ordered Sr0.5Ca0.5AgP [No. 164], 300 K; DFT (r2SCAN); frequency at which the normalised accumulated lattice thermal conductivity for 100 nm crystallites reaches 50%: 69 cm⁻¹; frequency at which the normalised accumulated lattice thermal conductivity for 100 nm crystallites reaches 90%: 151 cm⁻¹